First-principles data

Formula	Space group	Case	Method	Remark	Largest ratio of power factor to scattering time at 300 K [×10¹⁰ W/(m K² s)]	Largest ratio of power factor to scattering time at 600 K [×10¹⁰ W/(m K² s)]	Largest ratio of power factor to scattering time at 900 K [×10¹⁰ W/(m K² s)]
cubic Ca2Sn	Fm-3m	electrons	HSE06 + SOC	-	7.4	21	38
orthorhombic SnGeO4	Cmmm	positive charge carriers (holes)	HSE06 + SOC	-	4.7	13	25
HgCdTe2	Cm	electrons	r2SCAN + SOC	The undoped crystal's own electrons and holes change the coefficient by 10 μV/K or more up to 10¹⁸ per cm³ at 600 K and up to 10¹⁸ at 900 K, and the second set's often at heavier doping and lower temperature too. Those values hang on the gap, and on giving electrons and holes the same relaxation time. r2SCAN usually makes a gap too narrow. HSE06 gives these bands a gap of 0.46 eV	0.48	1.8	3.8
orthorhombic AgAlSnS4	Imma	n-type carriers	r2SCAN + SOC	The undoped crystal's own electrons and holes change the coefficient by 10 μV/K or more up to 10¹⁸ per cm³ at 900 K, and the second set's often at heavier doping and lower temperature too. Those values hang on the gap, and on giving electrons and holes the same relaxation time. r2SCAN usually makes a gap too narrow. HSE06 gives these bands a gap of 1.41 eV	4.3	15	28
trigonal caesium tellurite (Cs2TeO3)	P321	positive charge carriers (holes)	r2SCAN + SOC	-	13	15	13
antarcticite (CaCl2·6H2O)	-	n-type carriers	HSE06 + SOC	-	2.8	7.8	14
cubic stannic selenide (SnSe2)	Fd-3m	n-type carriers	HSE06 + SOC	-	7.9	22	39
Pt5InP	P4/mmm	holes	HSE06 + SOC	-	0.24	0.54	0.57